DFT results

HSE predicts that a substitutional Y impurity at the Sn site paired with the H interstitial (Y(Sn)–H(i)) in α-SnO (P4/nmm) has an association energy for Y(Sn)^{•} + H(i)^{•} + 2 e⁻ ⇌ (Y(Sn)–H(i))^{×} (isolated defects minus complex) of 1.54 eV.
HSE predicts that orthorhombic Ba3UTe7 (Imm2) has a theoretical band gap of 0.64 eV.
DFT-LDA predicts that rhombohedral LiIrF6 (R-3) has a magnetization M of 0.25 μB per atom.
rVV10 gives TaV5Rh2 (P-4m2) a mean density of states in a window of roughly ±0.2 eV centred on EF of 0.880 states/eV per atom.
r²SCAN gives tetragonal LaHfPd2 (P4/mmm) a density of states at the Fermi level of 0.73 per eV per atom.
DFT-LDA predicts that rhombohedral KAlSnPbO6 (R3) has a formation energy per atom of -2.05 eV per atom.
r2SCAN+rVV10 predicts that La4YTe5 (I4/mmm) has a Te 5p orbital occupancy per atom of 4.4 and an EF-referenced center of mass of the occupied Te 5p partial DOS of -4.12 eV.
r2SCAN with HSE06 band edges gives a Ca-site vacancy (VCa) in orthorhombic CaHfS3 (Pnma) (in the growth limit that most favours this defect) (remark: further charges may be stable) an E_form (EF at midgap) of 1.06 eV.